Within WC, PbO2 [I41/amd] (+1.5% isotropic strain within the (100) plane) is found to have a density of states within about 0.2 eV of the Fermi level of 0.636 states/eV per atom.
Within HSE06, kotulskite (PdTe) [P63/mmc] (+3.38% shear strain between [1-100] and [0001]) is found to have a density of states within about 0.2 eV of the Fermi level of 0.358 states/eV per atom and a mean Fermi velocity of 7.178 10⁵ m/s.